formula  symmetry  functional  conventional cell volume (Z = 1) [Å³]
lead zirconate  P4mm  r2SCAN  72.86